First-principles data

According to PBEsol+SOC, B20 AlPt (P2₁3, no. 198) (-0.8% [001] uniaxial strain) has a density of states within about 0.2 eV of the Fermi level of 0.199 states/eV per atom, an energy relative to the unstrained cell of 0.658 meV/atom and a uniaxial stress, positive in tension of -1.843 GPa.